Computed values

Compound, Symmetry, Method, Result
Zr4CN3, Cmmm, DFT-PBEsol, average volume per atom 12 Å^3/atom
Na5SrCl7, Cmcm, DFT (r2SCAN), distance to the convex hull 13 meV atom⁻¹; E_coh per atom 3.51 eV atom⁻¹; density 2.45 g/cc